crystal, symmetry, system, functional, electrons' deformation potential [eV]
Cd2AuGaTe4, I-42m, "temperature: 300, bands: hse06, carriers: electrons, doping: 19", "strained cells' levels (r2SCAN, without spin-orbit coupling)", 6.1